Simulation summary

Formula	Symmetry	Theory	Volume [Å^3/atom]
trigonal HgS₂Sn	#156	PBEsol	26.4